Computed values

Calculations on CuBSeS in Cc with r2SCAN shifted to the HSE06 gap yield a theoretical absorption onset relative to the band gap of 0.75 eV, a lowest photon energy with direct absorption coefficient α_dir ≥ 10 μm⁻¹ of 3.61 eV, a direct optical absorption coefficient α at λ = 589 nm of 0.00 per μm and an ideal solar conversion efficiency of a 0.5 micron thick PV cell without phonon-assisted absorption of 2.9 %.
With r2SCAN shifted to the HSE06 gap + SOC, we obtain for Pb2BaCs3Br9 in P-3m1 a theoretical absorption onset relative to the band gap of 0.05 eV, a lowest photon energy with direct absorption coefficient α_dir ≥ 10 μm⁻¹ of 3.21 eV, a direct optical absorption coefficient α at λ = 589 nm of 0.00 per μm and an ideal solar conversion efficiency of a 0.5 micron thick PV cell without phonon-assisted absorption of 7.5 %.
Calculations on LaBa2NaS4 in P2/m with r2SCAN+rVV10 shifted to the HSE06 gap yield a theoretical absorption onset relative to the band gap of 0.63 eV, a lowest photon energy with direct absorption coefficient α_dir ≥ 10 μm⁻¹ of 3.38 eV, a direct optical absorption coefficient α at λ = 589 nm of 0.00 per μm and an ideal solar conversion efficiency of a 0.5 micron thick PV cell without phonon-assisted absorption of 5.7 %.
Calculations on C7H4S3 in C2/c with r2SCAN+rVV10 shifted to the HSE06 gap yield a theoretical absorption onset relative to the band gap of 0.00 eV, a lowest photon energy with direct absorption coefficient α_dir ≥ 10 μm⁻¹ of 2.43 eV, a direct optical absorption coefficient α at λ = 589 nm of 0.00 per μm and an ideal solar conversion efficiency of a 0.5 micron thick PV cell without phonon-assisted absorption of 14.3 %.
Calculations on tetragonal zirconium oxysulfide with r2SCAN shifted to the HSE06 gap yield a theoretical absorption onset relative to the band gap of 0.78 eV, a lowest photon energy with direct absorption coefficient α_dir ≥ 10 μm⁻¹ of 3.14 eV, a direct optical absorption coefficient α at λ = 589 nm of 0.45 per μm and an ideal solar conversion efficiency of a 0.5 micron thick PV cell without phonon-assisted absorption of 13.6 %.
Calculations on U3MgBa4O12 in C2/m with r2SCAN+U shifted to the HSE06 gap yield a theoretical absorption onset relative to the band gap of 0.04 eV, a lowest photon energy with direct absorption coefficient α_dir ≥ 10 μm⁻¹ of 5.40 eV, a direct optical absorption coefficient α at λ = 589 nm of 1.5 per μm and an ideal solar conversion efficiency of a 0.5 micron thick PV cell without phonon-assisted absorption of 23.1 %.
Calculations on CuBiRbBr6 in P1 with r2SCAN+rVV10 shifted to the HSE06 gap yield a theoretical absorption onset relative to the band gap of 0.04 eV, a lowest photon energy with direct absorption coefficient α_dir ≥ 10 μm⁻¹ of 4.43 eV, a direct optical absorption coefficient α at λ = 589 nm of 1.1 per μm and an ideal solar conversion efficiency of a 0.5 micron thick PV cell without phonon-assisted absorption of 23.6 %.
Calculations on ThMgIr2H6 in R-3m with r2SCAN shifted to the HSE06 gap yield a theoretical absorption onset relative to the band gap of 0.92 eV, a lowest photon energy with direct absorption coefficient α_dir ≥ 10 μm⁻¹ of 1.99 eV, a direct optical absorption coefficient α at λ = 589 nm of 17 per μm and an ideal solar conversion efficiency of a 0.5 micron thick PV cell without phonon-assisted absorption of 10.3 %.
With r2SCAN+rVV10 shifted to the HSE06 gap, we obtain for Ba7Sb4O in C2/m a theoretical absorption onset relative to the band gap of 0.17 eV, a lowest photon energy with direct absorption coefficient α_dir ≥ 10 μm⁻¹ of 1.82 eV, a direct optical absorption coefficient α at λ = 589 nm of 8.8 per μm and an ideal solar conversion efficiency of a 0.5 micron thick PV cell without phonon-assisted absorption of 25.1 %.
With r2SCAN+U shifted to the HSE06 gap, we obtain for SrCoPoO5 in C2/c a theoretical absorption onset relative to the band gap of 0.39 eV, a lowest photon energy with direct absorption coefficient α_dir ≥ 10 μm⁻¹ of 1.94 eV, a direct optical absorption coefficient α at λ = 589 nm of 13 per μm and an ideal solar conversion efficiency of a 0.5 micron thick PV cell without phonon-assisted absorption of 23.9 %.
Calculations on EuBaSiS4 in P21/m with r2SCAN+rVV10 shifted to the HSE06 gap yield a theoretical absorption onset relative to the band gap of 0.06 eV, a lowest photon energy with direct absorption coefficient α_dir ≥ 10 μm⁻¹ of 5.85 eV, a direct optical absorption coefficient α at λ = 589 nm of 0.00 per μm and an ideal solar conversion efficiency of a 0.5 micron thick PV cell without phonon-assisted absorption of 15.2 %.
With r2SCAN shifted to the HSE06 gap, we obtain for UBaLiN3 in P21/m a theoretical absorption onset relative to the band gap of 0.39 eV, a lowest photon energy with direct absorption coefficient α_dir ≥ 10 μm⁻¹ of 3.26 eV, a direct optical absorption coefficient α at λ = 589 nm of 0.00 per μm and an ideal solar conversion efficiency of a 0.5 micron thick PV cell without phonon-assisted absorption of 9.3 %.